Computed values

Y3CuSn2 (Pnma) by r2SCAN meta-GGA -> unit-cell volume 623.5 Å³, number of atoms in the cell 24
Bi13O20 (I23) by r2SCAN meta-GGA -> unit-cell volume (66 atoms) 1100 Å³
YScSi₂ (Amm2) by r2SCAN meta-GGA -> unit-cell volume 159.9 Å³, number of atoms in the cell 8
Y2LuF3Br6 (C2/m) by r2SCAN+D3(BJ) -> unit-cell volume 675.1 Å³, number of atoms in the cell 24
Zn4BeS5 (I-4m2) by r2SCAN+rVV10 -> unit-cell volume (20 atoms) 365.8 Å³, volume per atom 18.29 Å³
BiCd₂Te₄ (R3̄m) by r2SCAN+rVV10 -> unit-cell volume (hexagonal axes, Z = 3) 748.2 Å³
Rb₂CaSnO₄ (Pbcm) by r2SCAN+rVV10 -> unit-cell volume (32 atoms) 501.8 Å³
YPdGe₂ (Cmcm) by DFT (PBEsol) -> unit-cell volume 303.0 Å³, number of formula units Z 4, volume per atom 18.94 Å³
Sr₃IrO₅ (C2/c) by r2SCAN meta-GGA -> unit-cell volume 530.3 Å³, number of formula units Z 4
K₂MgVBr₆ (P2₁/c) by r2SCAN+U+rVV10 -> unit-cell volume (Z = 2) 557.8 Å³
NaCl-type GdAs by vdW-DF2 -> unit-cell volume (Z = 4) 222.4 Å³
YCrPt₆ (P4/mmm) by DFT (PBEsol) -> unit-cell volume (8 atoms) 124.8 Å³